Calculated properties

amorphous O₀.₆₆₆₇Ge₀.₃₃₃₃, Zr replacing Ge (Zr(Ge)) by HSE (remark: this method failed its lab check; a learned potential made the glass; the carrier often lies away from the defect) => standard deviation over sites of the 0/-1 transition level above the valence band edge 0.42 eV